{"compound": "C₁₃H₉NO₂", "space_group": "P2₁, monoclinic", "method": "hybrid DFT (HSE06)", "calculated band gap [eV]": 3.6}